{"formula": "monoclinic N₆NbPu₃U₂", "sg": "C2/m", "xc": "DFT-r2SCAN", "energy above the convex hull [meV atom⁻¹]": 0.0, "E_coh [eV per atom]": 6.21, "electronic density of states at the Fermi level N(EF) [per eV per atom]": 0.29, "Sommerfeld parameter γ from the bare DOS at EF [mJ/(mol K²)]": 8.3, "density ρ [g cm⁻³]": 13.55, "spin-orbit-corrected formation energy per atom [eV per atom]": -1.588}
{"formula": "rhombohedral C₂N₂TaZr₃", "sg": "R3̄m", "xc": "DFT-r2SCAN", "energy above the convex hull [meV atom⁻¹]": 0.0, "E_coh [eV per atom]": 7.66, "electronic density of states at the Fermi level N(EF) [per eV per atom]": 0.29, "Sommerfeld parameter γ from the bare DOS at EF [mJ/(mol K²)]": 5.44, "density ρ [g cm⁻³]": 8.74, "spin-orbit-corrected formation energy per atom [eV per atom]": -1.429}
{"formula": "PtCu3Au4", "sg": "C2/m", "xc": "DFT-r2SCAN", "energy above the convex hull [meV atom⁻¹]": 98, "E_coh [eV per atom]": 3.87, "electronic density of states at the Fermi level N(EF) [per eV per atom]": 0.30, "Sommerfeld parameter γ from the bare DOS at EF [mJ/(mol K²)]": 5.68, "density ρ [g cm⁻³]": 16.01, "spin-orbit-corrected formation energy per atom [eV per atom]": 0.004}
{"formula": "orthorhombic CaNi₂Zn₅", "sg": "Immm", "xc": "DFT-r2SCAN", "energy above the convex hull [meV atom⁻¹]": 104, "E_coh [eV per atom]": 2.53, "electronic density of states at the Fermi level N(EF) [per eV per atom]": 0.45, "Sommerfeld parameter γ from the bare DOS at EF [mJ/(mol K²)]": 8.40, "density ρ [g cm⁻³]": 6.28}
{"formula": "tetragonal AuCuPd", "sg": "I4mm", "xc": "DFT-r2SCAN", "energy above the convex hull [meV atom⁻¹]": 20, "E_coh [eV per atom]": 3.92, "electronic density of states at the Fermi level N(EF) [per eV per atom]": 0.29, "Sommerfeld parameter γ from the bare DOS at EF [mJ/(mol K²)]": 2.04, "density ρ [g cm⁻³]": 13.9, "spin-orbit-corrected formation energy per atom [eV per atom]": -0.124}
{"formula": "VAu3Al", "sg": "P-1", "xc": "DFT-r2SCAN", "energy above the convex hull [meV atom⁻¹]": 16, "E_coh [eV per atom]": 3.97, "electronic density of states at the Fermi level N(EF) [per eV per atom]": 0.38, "Sommerfeld parameter γ from the bare DOS at EF [mJ/(mol K²)]": 4.50, "density ρ [g cm⁻³]": 13.65, "spin-orbit-corrected formation energy per atom [eV per atom]": -0.285}
{"formula": "cubic AgBa₂Sn", "sg": "Fm3̄m", "xc": "DFT-r2SCAN", "energy above the convex hull [meV atom⁻¹]": 101, "E_coh [eV per atom]": 3.06, "electronic density of states at the Fermi level N(EF) [per eV per atom]": 0.88, "Sommerfeld parameter γ from the bare DOS at EF [mJ/(mol K²)]": 8.32, "density ρ [g cm⁻³]": 5.71, "spin-orbit-corrected formation energy per atom [eV per atom]": -0.511}
{"formula": "Cs2RbNiCl6", "sg": "Fm-3m", "xc": "r2SCAN+U+rVV10", "energy above the convex hull [meV atom⁻¹]": 95, "electronic density of states at the Fermi level N(EF) [per eV per atom]": 0.57, "Sommerfeld parameter γ from the bare DOS at EF [mJ/(mol K²)]": 13.4, "density ρ [g cm⁻³]": 3.40}
{"formula": "Co7Pd", "sg": "P-6m2", "xc": "DFT-r2SCAN", "energy above the convex hull [meV atom⁻¹]": 60, "E_coh [eV per atom]": 4.59, "electronic density of states at the Fermi level N(EF) [per eV per atom]": 0.84, "Sommerfeld parameter γ from the bare DOS at EF [mJ/(mol K²)]": 15.76, "density ρ [g cm⁻³]": 9.54}
{"formula": "orthorhombic Ce₂OSe₂", "sg": "Ibam", "xc": "DFT-r2SCAN", "energy above the convex hull [meV atom⁻¹]": 10, "E_coh [eV per atom]": 5.95, "electronic density of states at the Fermi level N(EF) [per eV per atom]": 0.11, "Sommerfeld parameter γ from the bare DOS at EF [mJ/(mol K²)]": 1.30, "density ρ [g cm⁻³]": 6.37}
{"formula": "orthorhombic CaCuGa", "sg": "Imm2", "xc": "DFT-r2SCAN", "energy above the convex hull [meV atom⁻¹]": 0.0, "E_coh [eV per atom]": 3.33, "electronic density of states at the Fermi level N(EF) [per eV per atom]": 0.40, "Sommerfeld parameter γ from the bare DOS at EF [mJ/(mol K²)]": 2.82, "density ρ [g cm⁻³]": 4.93}
{"formula": "monoclinic Li₂Na₃O₆Ru", "sg": "C2/m", "xc": "DFT-r2SCAN", "energy above the convex hull [meV atom⁻¹]": 25, "E_coh [eV per atom]": 4.03, "electronic density of states at the Fermi level N(EF) [per eV per atom]": 0.31, "Sommerfeld parameter γ from the bare DOS at EF [mJ/(mol K²)]": 8.8, "density ρ [g cm⁻³]": 3.79}
{"formula": "orthorhombic AuMgRhZn", "sg": "Pmmm", "xc": "DFT-r2SCAN", "energy above the convex hull [meV atom⁻¹]": 12, "E_coh [eV per atom]": 3.52, "electronic density of states at the Fermi level N(EF) [per eV per atom]": 0.23, "Sommerfeld parameter γ from the bare DOS at EF [mJ/(mol K²)]": 2.20, "density ρ [g cm⁻³]": 10.81, "spin-orbit-corrected formation energy per atom [eV per atom]": -0.521}
{"formula": "cubic CRh₆Sc₂", "sg": "Fm3̄m", "xc": "DFT-r2SCAN", "energy above the convex hull [meV atom⁻¹]": 0.0, "E_coh [eV per atom]": 6.06, "electronic density of states at the Fermi level N(EF) [per eV per atom]": 0.56, "Sommerfeld parameter γ from the bare DOS at EF [mJ/(mol K²)]": 11.97, "density ρ [g cm⁻³]": 9.56}
{"formula": "tetragonal Ag₂IrZn₅", "sg": "I4/mmm", "xc": "DFT-r2SCAN", "energy above the convex hull [meV atom⁻¹]": 33, "E_coh [eV per atom]": 2.67, "electronic density of states at the Fermi level N(EF) [per eV per atom]": 0.26, "Sommerfeld parameter γ from the bare DOS at EF [mJ/(mol K²)]": 4.88, "density ρ [g cm⁻³]": 10.47, "spin-orbit-corrected formation energy per atom [eV per atom]": -0.137}
{"formula": "rhombohedral CuInSSe", "sg": "R3m", "xc": "DFT-r2SCAN", "energy above the convex hull [meV atom⁻¹]": 79, "E_coh [eV per atom]": 3.46, "electronic density of states at the Fermi level N(EF) [per eV per atom]": 0.16, "Sommerfeld parameter γ from the bare DOS at EF [mJ/(mol K²)]": 1.52, "density ρ [g cm⁻³]": 5.22}
{"formula": "hexagonal Al₉BaIr", "sg": "P6₃/mmc", "xc": "DFT-r2SCAN", "energy above the convex hull [meV atom⁻¹]": 0.0, "E_coh [eV per atom]": 4.18, "electronic density of states at the Fermi level N(EF) [per eV per atom]": 0.36, "Sommerfeld parameter γ from the bare DOS at EF [mJ/(mol K²)]": 9.5, "density ρ [g cm⁻³]": 4.56, "spin-orbit-corrected formation energy per atom [eV per atom]": -0.403}
{"formula": "monoclinic Au₂IrSn₄", "sg": "C2/m", "xc": "DFT-r2SCAN", "energy above the convex hull [meV atom⁻¹]": 31, "E_coh [eV per atom]": 4.03, "electronic density of states at the Fermi level N(EF) [per eV per atom]": 0.37, "Sommerfeld parameter γ from the bare DOS at EF [mJ/(mol K²)]": 6.09, "density ρ [g cm⁻³]": 11.08, "spin-orbit-corrected formation energy per atom [eV per atom]": -0.174}
{"formula": "Pd4Zn", "sg": "Fdd2", "xc": "DFT-r2SCAN", "energy above the convex hull [meV atom⁻¹]": 67, "E_coh [eV per atom]": 3.80, "electronic density of states at the Fermi level N(EF) [per eV per atom]": 1.03, "Sommerfeld parameter γ from the bare DOS at EF [mJ/(mol K²)]": 12.15, "density ρ [g cm⁻³]": 11.02}
{"formula": "monoclinic GaPdSr₄", "sg": "C2/c", "xc": "DFT-r2SCAN", "energy above the convex hull [meV atom⁻¹]": 52, "E_coh [eV per atom]": 2.71, "electronic density of states at the Fermi level N(EF) [per eV per atom]": 0.56, "Sommerfeld parameter γ from the bare DOS at EF [mJ/(mol K²)]": 7.92, "density ρ [g cm⁻³]": 3.97}
{"formula": "BaCu2Al9", "sg": "I41/amd", "xc": "DFT-r2SCAN", "energy above the convex hull [meV atom⁻¹]": 64, "E_coh [eV per atom]": 3.67, "electronic density of states at the Fermi level N(EF) [per eV per atom]": 0.35, "Sommerfeld parameter γ from the bare DOS at EF [mJ/(mol K²)]": 9.8, "density ρ [g cm⁻³]": 4.00}
{"formula": "cubic CuMg₂Pt", "sg": "Fm3̄m", "xc": "DFT-r2SCAN", "energy above the convex hull [meV atom⁻¹]": 29, "E_coh [eV per atom]": 3.78, "electronic density of states at the Fermi level N(EF) [per eV per atom]": 0.30, "Sommerfeld parameter γ from the bare DOS at EF [mJ/(mol K²)]": 2.88, "density ρ [g cm⁻³]": 8.33, "spin-orbit-corrected formation energy per atom [eV per atom]": -0.509}
{"formula": "Pt2Mo-type MoNi₂", "xc": "DFT-r2SCAN", "energy above the convex hull [meV atom⁻¹]": 6, "E_coh [eV per atom]": 5.02, "electronic density of states at the Fermi level N(EF) [per eV per atom]": 0.69, "Sommerfeld parameter γ from the bare DOS at EF [mJ/(mol K²)]": 4.86, "density ρ [g cm⁻³]": 9.83}
{"formula": "Ca6In2NF", "sg": "Fm-3m", "xc": "DFT-r2SCAN", "energy above the convex hull [meV atom⁻¹]": 0.0, "E_coh [eV per atom]": 3.52, "electronic density of states at the Fermi level N(EF) [per eV per atom]": 0.64, "Sommerfeld parameter γ from the bare DOS at EF [mJ/(mol K²)]": 15.2, "density ρ [g cm⁻³]": 3.46}
{"formula": "rhombohedral GaNiS₂", "sg": "R3m", "xc": "DFT-r2SCAN", "energy above the convex hull [meV atom⁻¹]": 96, "E_coh [eV per atom]": 3.92, "electronic density of states at the Fermi level N(EF) [per eV per atom]": 0.40, "Sommerfeld parameter γ from the bare DOS at EF [mJ/(mol K²)]": 3.80, "density ρ [g cm⁻³]": 4.54}
{"formula": "tetragonal Mg₉Pd₂Y", "sg": "I4₁/amd", "xc": "DFT-r2SCAN", "energy above the convex hull [meV atom⁻¹]": 67, "E_coh [eV per atom]": 2.57, "electronic density of states at the Fermi level N(EF) [per eV per atom]": 0.65, "Sommerfeld parameter γ from the bare DOS at EF [mJ/(mol K²)]": 18.4, "density ρ [g cm⁻³]": 3.42}
{"formula": "V3NiC", "sg": "P21/m", "xc": "DFT-r2SCAN", "energy above the convex hull [meV atom⁻¹]": 118, "E_coh [eV per atom]": 5.57, "electronic density of states at the Fermi level N(EF) [per eV per atom]": 0.77, "Sommerfeld parameter γ from the bare DOS at EF [mJ/(mol K²)]": 9.10, "density ρ [g cm⁻³]": 6.56}
{"formula": "orthorhombic MgSc₂Se₃", "sg": "Immm", "xc": "DFT-r2SCAN", "energy above the convex hull [meV atom⁻¹]": 82, "E_coh [eV per atom]": 4.53, "electronic density of states at the Fermi level N(EF) [per eV per atom]": 0.51, "Sommerfeld parameter γ from the bare DOS at EF [mJ/(mol K²)]": 7.26, "density ρ [g cm⁻³]": 4.76}
{"formula": "YAgZnGa2", "sg": "I-4m2", "xc": "DFT-r2SCAN", "energy above the convex hull [meV atom⁻¹]": 30, "E_coh [eV per atom]": 3.29, "electronic density of states at the Fermi level N(EF) [per eV per atom]": 0.33, "Sommerfeld parameter γ from the bare DOS at EF [mJ/(mol K²)]": 3.85, "density ρ [g cm⁻³]": 7.11}
{"formula": "tetragonal O₅Te₂Ti₂Y₂", "sg": "I4/mmm", "xc": "r2SCAN+rVV10", "energy above the convex hull [meV atom⁻¹]": 56, "E_coh [eV per atom]": 6.39, "electronic density of states at the Fermi level N(EF) [per eV per atom]": 0.17, "Sommerfeld parameter γ from the bare DOS at EF [mJ/(mol K²)]": 4.4, "density ρ [g cm⁻³]": 5.14, "spin-orbit-corrected formation energy per atom [eV per atom]": -2.955}
{"formula": "monoclinic Na₅O₅Rh", "sg": "C2/m", "xc": "DFT-r2SCAN", "energy above the convex hull [meV atom⁻¹]": 76, "E_coh [eV per atom]": 3.59, "electronic density of states at the Fermi level N(EF) [per eV per atom]": 0.31, "Sommerfeld parameter γ from the bare DOS at EF [mJ/(mol K²)]": 8.0, "density ρ [g cm⁻³]": 3.56}
{"formula": "trigonal CEu₂N₂O₂", "sg": "P3̄m1", "xc": "DFT-r2SCAN", "energy above the convex hull [meV atom⁻¹]": 0.0, "E_coh [eV per atom]": 5.78, "electronic density of states at the Fermi level N(EF) [per eV per atom]": 0.24, "Sommerfeld parameter γ from the bare DOS at EF [mJ/(mol K²)]": 3.99, "density ρ [g cm⁻³]": 6.05}